[DFT-PBE] CdZnSeTe (P3m1), -1% biaxial strain in the (0001) plane: lowest zone-center optical phonon frequency (negative if imaginary) = -31.18 1/cm